Simulation summary

According to LAK, rock-salt YN in Fm-3m has a volume of the unit cell of 120.3 Å³ and a number of atoms in the cell of 8.
At the MACE-MPA-0 (machine-learned potential) level, SnGeSi in P3m1, No. 156 shows a volume of the unit cell of 312.7 Å³, a number of atoms in the cell of 12 and a volume per atom of 26.06 Å³.
At the r2SCAN level, ferruccite (NaBF<sub>4</sub>) shows a volume of the unit cell of 278.6 Å³ and a number of atoms in the cell of 24.
According to r2SCAN+D4, AgScTi2Se6 in P-31m has a volume of the unit cell of 223.6 Å³ and a number of formula units Z of 1.
At the r2SCAN+U+rVV10 level, VO(OH)2 in Imm2 shows a volume of the unit cell of 199.7 Å³ and a number of atoms in the cell of 24.
According to r2SCAN, Ta4Nb2Hg3C3 in P-3m1 has a volume of the unit cell (Z = 1) of 191.2 Å³.
At the r2SCAN+rVV10 level, Lu<sub>4</sub>PtTe<sub>4</sub> in P-43m, No. 215 shows a volume of the unit cell of 242.9 Å³ and a number of formula units Z of 1.
According to PBEsol, YMgCd<sub>2</sub> in Fm-3m, No. 225 has a volume of the unit cell of 357.1 Å³ and a number of formula units Z of 4.
At the HSE06 level, Y<sub>3</sub>SnN in Pm-3m, No. 221 shows a volume of the unit cell (Z = 1) of 108.7 Å³.
According to HSE06+D3, BiRu<sub>3</sub>O<sub>9</sub> in R-3, No. 148 has a volume of the unit cell (hexagonal axes) of 983.6 Å³ and a number of formula units Z of 6.
At the SCAN level, L12 CrPt3 in Pm-3m shows a volume of the unit cell (4 atoms) of 57.64 Å³.
According to PET-MAD-S 1.6 (machine-learned potential), Ba<sub>4</sub>N<sub>2</sub>BrI in R-3m, No. 166 has a volume of the unit cell (hexagonal axes, 24 atoms) of 732.9 Å³ and a volume per atom of 30.54 Å³.
At the r2SCAN level, Sr<sub>2</sub>Bi<sub>2</sub>Ti<sub>2</sub>OF<sub>2</sub> in I4/mmm, No. 139 shows a volume of the unit cell of 367.4 Å³ and a number of atoms in the cell of 18.
According to PBE, C49-TiSi<sub>2</sub> has a volume of the unit cell (Z = 4) of 172.0 Å³ and a volume per atom of 14.34 Å³.
According to SevenNet-0 (machine-learned potential), FeNiB in Ima2, No. 46 has a volume of the unit cell of 106.2 Å³ and a number of formula units Z of 4.
At the r2SCAN+rVV10 level, CsLi<sub>3</sub>F<sub>4</sub> in P4/nmm, No. 129 shows a volume of the unit cell of 192.3 Å³, a number of formula units Z of 2 and a volume per atom of 12.02 Å³.